Calculated properties

Q: What does r2SCAN give for Sc6Ir5Al (space group Immm)?
A: The unit-cell volume (24 atoms) is 406.1 Å³ and the volume per atom is 16.92 Å³.